When CsLi2SbS4 [I-42m] is calculated with HSE06, the computed E_gap is 3.28 eV.
When BiF6Rb [R-3] is calculated with r2SCAN, the rms vibrational amplitude of rubidium along a single axis at T = 0 K is 0.056 Å, the rms vibrational amplitude of bismuth along a single axis at T = 0 K is 0.038 Å and the rms vibrational amplitude of fluorine along a single axis at T = 0 K is 0.077 Å.
We ran r2SCAN on Au3In2Li3 [R3m] and found that its Fermi-level DOS projected onto Au 5d orbitals (per eV per Au atom) is 0.083, its Fermi-level DOS projected onto In 5s orbitals (per eV per In atom) is 0.090 and its Fermi-level DOS projected onto In 5p orbitals (per eV per In atom) is 0.59.
We ran HSE06 on CsLiO4S [F-43m] and found that its ΔH_f is -2.04 eV/atom.
When Ge3SeTe2 [Pmmn] is calculated with PET-OMat-S (machine-learned potential), the ΔH_f is -0.12 eV/atom.
We ran r2SCAN on beta-AlH3 and found that its averaged Al self-IFC is 238 N/m and its averaged H self-IFC is 92 N/m.
We ran r2SCAN on B3NbO6 [Pm] and found that its highest magnetic moment on any atom is 0.61 μB, its μ_0M_s is 0.00 T and its energy advantage of parallel spin alignment over the best alternative arrangement is -19 meV per magnetic atom.
We ran r2SCAN+rVV10 on Ir4Si5(100)/Mg(0001) and found that its W_sep is 2.22 J/m2, its minimum interfacial distance is 2.55 Å and its contact potential difference Φ(film) − Φ(substrate) is 0.797 eV.
We ran r2SCAN on CrFe [P4/nmm] and found that its real part of the dielectric constant at a wavelength of 633 nm is 9.6 and its imaginary dielectric function ε_2(633 nm) is 33.
When a K_Ba center in BaGa2O8Si2 [C2/c] is calculated with r2SCAN with HSE06 band edges (remark: further charges may be stable), the luminescence band width at room temperature for capture of an electron by the defect with charge 0 is 0.84 eV.
When F8NaNp2 [C2/m] is calculated with r2SCAN+U, the EFG V_zz (Na) is -1.15 ×10²¹ V/m², the η of the EFG at Na is 0.59, the abs(C_Q) for Na is 2.89 MHz and the highest-frequency Na NQR line is 1.53 MHz.
When AlF6K2 [P-3m1] is calculated with SevenNet-l3i5 (machine-learned potential) (remark: without LO-TO splitting), the maximum zone-center phonon frequency (no LO-TO splitting) is 497 cm-1.